tetragonal Nb21S8(100)/body-centered tetragonal In(110) interface / r²SCAN+rVV10 / work of separation per unit area: 2.22 J/m2 / smallest cross-interface atomic separation: 2.96 Å / contact potential difference (CPD): -0.06 eV
cubic SrO(100)/hexagonal Li3P(0001) interface, coincidence cell 2 / r²SCAN+rVV10 / work of separation per unit area: 1.12 J/m2 / smallest cross-interface atomic separation: 1.82 Å / interface dipole: -0.804 eV
hexagonal CdS(11-20)/tetragonal AlInP2(100) [zincblende (110)] interface / r²SCAN+rVV10 / work of separation per unit area: 0.91 J/m2 / smallest cross-interface atomic separation: 2.15 Å / interface dipole: -0.35 eV
tetragonal Nb3B2(100)/tetragonal BaAu2O4(101) interface / r²SCAN+rVV10 (remark: this method failed a lab check: work of separation) / work of separation per unit area: 5.22 J/m2
orthorhombic NiSi(001)/cubic KHgF3(100) interface / r²SCAN+rVV10 (remark: this method failed a lab check: work of separation) / work of separation per unit area: 3.30 J/m2
hexagonal MoN(10-10)/hexagonal LaSeF(10-10) interface / r²SCAN+rVV10 (remark: this method failed a lab check: work of separation) / work of separation per unit area: 1.01 J/m2
tetragonal ZrSiSe(001)/trigonal HfS2(0001) interface / r²SCAN+rVV10 (remark: this method failed a lab check: work of separation) / work of separation per unit area: 0.28 J/m2
cubic AcH2(111)/rhombohedral CrGeTe3(0001) interface / r²SCAN+rVV10 (remark: this method failed a lab check: work of separation) / work of separation per unit area: 1.19 J/m2
hexagonal LaZn5(0001)/orthorhombic CaAg(010) interface / r²SCAN+rVV10 / work of separation per unit area: 1.99 J/m2 / smallest cross-interface atomic separation: 2.70 Å / contact potential difference (CPD): 1.96 eV
rhombohedral AlF3(10-11)/hexagonal AgCoO2(0001) interface / r²SCAN+rVV10 / work of separation per unit area: 0.651 J/m2 / smallest cross-interface atomic separation: 2.34 Å / interface dipole: 2.91 eV
tetragonal FePt(101)/hexagonal MoS2(0001) interface / r²SCAN+rVV10 (remark: this method failed a lab check: work of separation) / work of separation per unit area: 1.22 J/m2
fcc Pt(110)/tetragonal Pd4Se(100) interface, coincidence cell 3 / r²SCAN+rVV10 / work of separation per unit area: 3.51 J/m2 / smallest cross-interface atomic separation: 2.64 Å / contact potential difference (CPD): 0.409 eV
half-Heusler VFeSb(110)/orthorhombic PbZrO3(001) interface / r²SCAN+rVV10 / work of separation per unit area: 1.67 J/m2 / smallest cross-interface atomic separation: 1.92 Å / interface dipole: 1.61 eV
trigonal Mg3Nb6O11(11-20)/monoclinic HfSe3(001) interface / r²SCAN+rVV10 / work of separation per unit area: 1.16 J/m2 / smallest cross-interface atomic separation: 2.41 Å / interface dipole: -1.74 eV
tetragonal Ti5Si4(100)/cubic Li2S(111) interface / r²SCAN+rVV10 (remark: this method failed a lab check: work of separation) / work of separation per unit area: 1.13 J/m2
tetragonal HfO2(100)/c-BN(110) interface / r²SCAN+rVV10 / work of separation per unit area: 2.60 J/m2 / smallest cross-interface atomic separation: 1.53 Å / interface dipole: -2.55 eV
cubic GaAs(110)/cubic SrZrO3(110) interface / r²SCAN+rVV10 / work of separation per unit area: 1.41 J/m2 / smallest cross-interface atomic separation: 1.93 Å / interface dipole: 1.49 eV
orthorhombic Sr2Ge(001)/rock-salt LiI(100) interface / r²SCAN+rVV10 / work of separation per unit area: 0.564 J/m2 / smallest cross-interface atomic separation: 2.49 Å / interface dipole: -0.236 eV
bcc Cs(110)/wurtz-stannite AgCd2GaS4(010) interface / r²SCAN+rVV10 (remark: this method failed a lab check: work of separation) / work of separation per unit area: 0.76 J/m2
P-4m2 InGaSb2(001) [zincblende (100)] on Fm-3m CaS(100) / r²SCAN+rVV10 / work of separation per unit area: 0.42 J/m2 / smallest cross-interface atomic separation: 2.46 Å / interface dipole: 1.31 eV
Li(110) on WSi2(001) (molybdenum disilicide structure) / r²SCAN+rVV10 (remark: this method failed its lab check) / interface separation energy: 2.33 J/m2 / W_adh (upper limit 2 × metal surface energy): 1.10 J/m2 / θc: 0 deg
tetragonal Sn(100)/cubic GeTe(110) interface / r²SCAN+rVV10 (remark: this method failed a lab check: work of separation) / work of separation per unit area: 0.62 J/m2
cubic AlP(110)/cubic Ca3SnO(110) interface / r²SCAN+rVV10 / work of separation per unit area: 0.96 J/m2 / smallest cross-interface atomic separation: 2.64 Å / interface dipole: 2.13 eV
tetragonal InGaP2(112) [zincblende (110)]/monoclinic La2Si2O7(011) interface / r²SCAN+rVV10 / work of separation per unit area: 0.71 J/m2 / smallest cross-interface atomic separation: 2.16 Å / interface dipole: 2.18 eV